monoclinic ScK<sub>3</sub>S<sub>3</sub> [C2/m] by r2SCAN+rVV10 -> formation energy -1.69 eV/atom
hexagonal Ti<sub>4</sub>GeSiC<sub>2</sub> [P-6m2] by mBEEF (remark: doubtful: it includes the strain energy of another functional's geometry) -> formation energy -0.85 eV/atom
trigonal CoRaO<sub>6</sub>At [P312] by HSE06 -> formation energy -1.15 eV/atom
trigonal Hg<sub>2</sub>BeSSe<sub>2</sub> [P3m1] by PBEsol -> formation energy -0.12 eV/atom
SnReSSe3 [Pm] by optB88-vdW (remark: doubtful: it includes the strain energy of another functional's geometry) -> formation energy -0.24 eV/atom
Y3Ag4Al2 [C2/m] by r2SCAN -> formation energy -0.38 eV/atom
tetragonal BaYCu2O5 [P4/mmm] by r2SCAN -> formation energy -2.12 eV/atom
tetragonal SnPd<sub>4</sub>BaAs<sub>2</sub> [P4/mmm] by r2SCAN -> formation energy -0.65 eV/atom
tetragonal SnSiC [I-4m2] by PBEsol (remark: doubtful: it relaxed to a cell whose proportions differ from the given one's by over 8%) -> formation energy 0.60 eV/atom
trigonal Nb<sub>12</sub>Ta<sub>6</sub>LiC<sub>15</sub>S<sub>6</sub> [P31m] by r2SCAN -> formation energy -0.84 eV/atom
trigonal Sc<sub>5</sub>S<sub>4</sub>Cl<sub>2</sub> [P-3m1] by r2SCAN -> formation energy -2.15 eV/atom
CaAg3Zn2 [P6/mmm] by PBEsol -> formation energy -0.21 eV/atom
monoclinic RuCoSbTe<sub>3</sub> [P2<sub>1</sub>] by r2SCAN+rVV10 -> formation energy -0.23 eV/atom
tetragonal PdRu<sub>2</sub>La<sub>5</sub> [I4/mcm] by r2SCAN -> formation energy -0.41 eV/atom
BaSrAl4Se4Te4 [C222] by HSE06 -> formation energy -1.24 eV/atom
tetragonal TiZr<sub>2</sub>Sc<sub>6</sub> [P4<sub>2</sub>/mnm] by r2SCAN -> formation energy 0.08 eV/atom